When Cd₃F₂Br₂Cl₂ (space group Fmmm) is calculated with PET-MAD-S 1.6 (machine-learned potential), the cell volume V is 1026 Å³, the number of atoms in the cell is 36 and the volume per atom is 28.51 Å³.